Computed values

PET-OMat-S (machine-learned potential) predicts that Ca2Pb (Pnma, No. 62) has a unit cell volume (Z = 4) of 395.2 Å³.
PET-MAD-S 1.6 (machine-learned potential) gives Cu (Fm-3m, No. 225) a volume of the unit cell of 45.85 Å³ and a number of atoms in the cell of 4.
DFT (r2SCAN) predicts that Cr2GaC MAX phase (P63/mmc) has a cell volume V (Z = 2) of 87.50 Å³.
DFT (r2SCAN) predicts that Ba3Mg7In4 (C2/m, No. 12) has a volume of the conventional unit cell of 831.0 Å³ and a number of atoms in the cell of 28.